First-principles data

Calculations on rhombohedral AuCo2Si4 (space group R-3m) with r2SCAN yield a volume of the unit cell (hexagonal axes, Z = 3) of 289.4 Å³.